{"formula": "Zn2GaO2N", "sg": "Cmc2_1", "xc": "DFT-r2SCAN", "elastic constant (C11) [GPa]": 245, "elastic constant (C12) [GPa]": 126, "elastic constant (C13) [GPa]": 103, "elastic constant (C22) [GPa]": 252, "elastic constant (C23) [GPa]": 102, "elastic constant (C33) [GPa]": 281}
{"formula": "Na2Se5", "sg": "C2/m", "xc": "SevenNet-l3i5 (machine-learned potential)", "lowest optical phonon at the zone centre (negative if imaginary) [cm⁻¹]": -77.49}
{"formula": "SrRh2O4", "sg": "Pnma", "xc": "DFT-r2SCAN", "gap slope with pressure [meV/GPa]": 10.2, "calculated gap slope with log volume [eV]": -1.94, "calculated least direct gap slope with log volume [eV]": -1.97, "hydrostatic bulk modulus [GPa]": 190}
{"formula": "Rb2Na2Sn2Sb2BrCl", "sg": "P-3m1", "xc": "HSE06+D3", "calculated least direct gap [eV]": 1.77, "density [g/cm³]": 4.30, "energy above competing phases [meV/atom]": 27}